Calculated properties

Formula, Symmetry, Theory, Remark, Result
CaH2, Fm-3m, LAK, -, unit cell volume (12 atoms) 159.3 Å³
HfSiSe, "P4/nmm, no. 129", PET-OMat-S (machine-learned potential), -, volume of the unit cell 110.5 Å³; number of atoms in the cell 6
Al-Ni compound AlNi2, "I4/mmm, no. 139", r²SCAN+SOC, -, cell volume V 67.57 Å³; number of atoms in the cell 6; volume per atom 11.26 Å³
magnesium lead mercury sulfide (MgPbHg2S4), "I-42m, no. 121", PET-OMAD-S (machine-learned potential), -, unit cell volume 424.7 Å³; number of atoms in the cell 16
magnesium zinc titanium oxide (MgZnTi2O6), "R3, no. 146", vdW-DF3-opt1, -, conventional cell volume (hexagonal axes) 308.0 Å³; number of formula units Z 3; volume per atom 10.27 Å³
Rh-Ag-Cu-Al compound RhAgCu5Al, "Pmm2, no. 25", SevenNet-l3i5 (machine-learned potential), -, volume of the unit cell 106.1 Å³; number of atoms in the cell 8
lithium silver fluoride (Li3AgF4), "R-3m, no. 166", PBEsol, -, "unit cell volume (hexagonal axes, Z = 3) 225.2 Å³; volume per atom 9.385 Å³"
lithium zinc gallium arsenide (LiZnGaAs2), "Fdd2, no. 43", r2SCAN, -, volume of the conventional unit cell 778.0 Å³; number of atoms in the cell 40
ordered Mo0.5W0.5N, "P-6m2, no. 187", PBEsol, -, unit cell volume (4 atoms) 40.12 Å³
sodium strontium zinc arsenide (NaSrZnAs), "Imm2, no. 44", PBEsol, -, cell volume (Z = 2) 194.1 Å³
Cs4Ag2Ca2F11, P4mm, HSE06, -, cell volume V (19 atoms) 384.4 Å³
Ag2SiSn, P4/mmm, PBEsol, -, cell volume (4 atoms) 74.07 Å³
Fe-Rh compound Fe3Rh, "Pm-3m, no. 221", r2SCAN, not the ground state, unit cell volume 51.74 Å³; number of atoms in the cell 4; volume per atom 12.93 Å³
LiSc3O3N, Pm-3m, PBEsol, -, volume of the unit cell 82.40 Å³; number of formula units Z 1
Mg-Rh-Zn compound MgRhZn, "Pm, no. 6", PBEsol, -, cell volume V 88.20 Å³; number of formula units Z 2
LiLaTa2O7, I-4m2, r2SCAN, -, cell volume (Z = 2) 296.5 Å³